Simulation summary

Cl2 I4 K2 Tc1 in C2/m | r2SCAN+rVV10 | E_hull 15 meV per atom | crystal binding energy relative to isolated atoms 3.04 eV atom⁻¹ | density ρ 4.09 g cm⁻³ | formation energy with SOC -1.147 eV atom⁻¹